Computed values

r2SCAN meta-GGA predicts that NpNiSi3 in I4mm has a conventional cell volume of 157.8 Å³, a number of atoms in the cell of 10 and a volume per atom of 15.78 Å³.
r2SCANh predicts that NbCu$_{2}$NaS$_{4}$ in Ama2 has a conventional cell volume of 768.6 Å³, a number of atoms in the cell of 32 and a volume per atom of 24.02 Å³.
PET-MAD-S 1.6+D3(BJ) (machine-learned potential) gives strontium magnesium tetrafluoride in I4$_{1}$/a a conventional cell volume (24 atoms) of 335.8 Å³ and a volume per atom of 13.99 Å³.
DFT-LDA predicts that GaAlSb$_{2}$ in P$\bar{4}$m2 has a conventional cell volume of 112.0 Å³, a number of formula units Z of 1 and a volume per atom of 28.00 Å³.
r2SCAN meta-GGA predicts that Ge$_{2}$SiS$_{6}$ in Ibam has a conventional cell volume of 866.9 Å³ and a number of atoms in the cell of 36.
DFT (PBEsol) gives cesium titanium(IV) chloride in Fm$\bar{3}$m a conventional cell volume of 1055 Å³ and a number of atoms in the cell of 36.
r2SCAN+U predicts that Li$_{4}$MnCr$_{3}$P$_{4}$O$_{16}$ in Pm has a conventional cell volume (28 atoms) of 298.8 Å³.
r2SCAN meta-GGA gives Zr3Ni2AlN in Fd-3m a conventional cell volume of 1668 Å³ and a number of atoms in the cell of 112.
r2SCAN meta-GGA gives InGaBAlP$_{4}$ in Pm a conventional cell volume (16 atoms) of 306.7 Å³ and a volume per atom of 19.17 Å³.
PET-OMat-S (machine-learned potential) predicts that Sc$_{2}$MgN in P6$_{3}$/mmc has a conventional cell volume of 143.2 Å³ and a number of formula units Z of 2.
r2SCAN meta-GGA predicts that U$_{4}$BC$_{3}$ in C2/m has a conventional cell volume (32 atoms) of 495.7 Å³ and a volume per atom of 15.49 Å³.
r2SCAN meta-GGA predicts that ordered Ba$_{0.25}$Ca$_{0.75}$O in Cmmm has a conventional cell volume (16 atoms) of 252.0 Å³.